hybrid DFT (HSE06) predicts that HgAu2SiS3Te [#8] has a volume of the unit cell of 423.4 Å³ and a number of formula units Z of 2.
DFT-PBEsol predicts that RuVCoGa [F-43m] has a unit cell volume of 198.4 Å³, a number of atoms in the cell of 16 and a volume per atom of 12.40 Å³.
DFT-PBEsol gives ZrHf2N [#65] a unit-cell volume (Z = 2) of 137.5 Å³.
DFT (r2SCAN) predicts that chalcopyrite CdSnP2 [I-42d] has a unit-cell volume of 408.3 Å³ and a number of atoms in the cell of 16.